First-principles data

With r²SCAN, we obtain for the (02-21) surface of YCo12B6 (R-3m) (Y termination above 2 Co) a vacuum work function of 3.83 eV. With HSE, we obtain for the (100) surface of MgGa2Al2 (I4/mmm) (8.2 Å thick) a vacuum work function of 4.36 eV. Calculations on the (101) surface of beta-V2O(PO4) (I4_1/amd) (half a plane of V termination above O) with r²SCAN yield a vacuum work function of 3.29 eV. Calculations on the (101) surface of D022 VPd3 (I4/mmm) (ending in Pd over Pd and V) with r²SCAN yield a vacuum work function of 4.62 eV. Calculations on the (111) surface of IrPdGa2 (Fm-3m) with r²SCAN yield a vacuum work function of 4.54 eV. With r²SCAN, we obtain for the (100) surface of NiPt3 (P4/mmm) (2 Pt termination above NiPt) a vacuum work function of 5.07 eV. With r²SCAN, we obtain for the (10-11) surface of ScBeSi (P6_3/mmc) a vacuum work function of 3.61 eV. With v2-sregTM, we obtain for the (100) surface of La2Sb (P4/nmm) (9.2 Å thick) a vacuum work function of 2.95 eV. With r²SCAN, we obtain for the (100) surface of rock-salt titanium nitride (TiN termination above TiN) a vacuum work function of 2.75 eV. In experiments on TiN (Fm-3m), the work function is 3.74 eV (approximate value). Calculations on the (11-20) surface of IrAg2CuAl4 (P3m1) (8.4 Å thick) with r²SCAN (remark: doubtful: the cells may differ in a second way, such as a distortion that only some of them made, so their differences needn't come from the stated change) yield a vacuum work function of 4.51 eV. Calculations on the (100) surface of PtTe5 (Cmmm) (4.1 Å film) with HSE (remark: doubtful) yield a vacuum work function of 5.06 eV. Calculations on the (10-10) surface of AuCoS2 (R-3m) (3.8 Å thick) with r²SCAN (remark: doubtful) yield a vacuum work function of 5.64 eV. Calculations on the (001) surface of kravtsovite (PdAg2S) (half a plane of Pd termination above Ag2S) with r²SCAN yield a vacuum work function of 4.45 eV. Calculations on the (110) surface of Ti3TlN (Pm-3m) with r²SCAN yield a vacuum work function of 3.67 eV. With DFT-LDA, we obtain for the (0001) surface of TaW2Mo2 (R-3m) (13.7 Å thick) a vacuum work function of 3.83 eV. With HISS, we obtain for the (100) surface of YPt3As (I4mm) (6.0 Å film) a vacuum work function of 4.37 eV. Calculations on the (100) surface of Zr4NiCu (I422) (nonmagnetic calculation) with r²SCAN yield a vacuum work function of 3.69 eV. Calculations on the (001) surface of Ni2SnAs (Pmmn) (13.0 Å thick) with r²SCAN+rVV10 yield a vacuum work function of 4.58 eV. With r²SCAN, we obtain for the (101) surface of CaPtCuSi2 (I-4m2) (half a plane of Ca termination above Cu) a vacuum work function of 2.71 eV. Calculations on the (11-1) surface of LuCu2O4 (C2/c) (ending in O over LuO) with r²SCAN yield a vacuum work function of 4.88 eV. Calculations on the (010) surface of LuPtAl (Pnma) (8.7 Å thick) with HSE yield a vacuum work function of 4.14 eV. With r²SCAN, we obtain for the (10-12) surface of Cu3PO4 (copper(I) phosphate) (P-3m1) (2 Cu (out of Cu2O2) termination above O, 2 O (out of Cu2O2) and Cu) a vacuum work function of 5.04 eV. Calculations on the (100) surface of Ba2Ir2Ga2B (C2/m) (Ga termination above Ir) with r²SCAN yield a vacuum work function of 3.80 eV. With r²SCAN, we obtain for the (110) surface of Ag2AuSiS4 (I-42m) (S termination above 2 Ag) a vacuum work function of 5.83 eV.